Formula  Space group  Theory  Result
TaNi3 intermetallic  P63/mmc  DFT-r2SCAN  unit-cell volume 95.83 Å³; number of atoms in the cell 8
VNbO4 (vanadium niobium oxide)  C2/m  PET-OMat-S (machine-learned potential)  volume of the unit cell (Z = 4) 322.9 Å³; volume per atom 13.45 Å³
trigonal Te  -  DFT-PBE  volume of the unit cell (3 atoms) 105.1 Å³; volume per atom 35.02 Å³
Ca3Ni8Pd intermetallic  R-3m  DFT-r2SCAN  cell volume V (hexagonal axes, Z = 3) 528.1 Å³
CaBe(CO3)2  C2221  DFT-r2SCAN  unit-cell volume (40 atoms) 526.8 Å³; volume per atom 13.17 Å³
BaSrMgS2I2  I4mm  DFT-r2SCAN  volume of the conventional unit cell (Z = 2) 432.9 Å³
Au2InGa3  P-4m2  DFT-r2SCAN  unit-cell volume (6 atoms) 121.3 Å³
MgGe2 (magnesium germanide)  R-3m  HSEsol+SOC  cell volume (hexagonal axes, 9 atoms) 183.9 Å³
TlInCuCl2Br2  I4mm  WC  conventional cell volume (Z = 2) 358.1 Å³
Ag2LiSb  P63/mmc  r2SCAN+D3(BJ)  volume of the unit cell (Z = 2) 157.6 Å³
AgMn3F7 (silver manganese fluoride)  Imma  PBE+U  unit cell volume (44 atoms) 627.4 Å³; volume per atom 14.26 Å³
C4N6  Cmce  r2SCAN+rVV10  unit cell volume 532.8 Å³; number of atoms in the cell 40